Computed values

Q: What does r2SCAN give for GeTi (Pnma)?
A: The temperature coefficient of resistivity at 300 K is 0.39 % per K, the volume resistivity at 77 K is 3.4 μΩ cm, the 300 K resistivity of a 8 nm line along the most conductive of the three axes is 72 μΩ cm, the current-weighted electron mean free path at 300 K is 15 nm, the Drude scattering time τ at 300 K is 42 fs and the κ_el at 300 K from the Wiedemann–Franz relation is 24 W/m·K.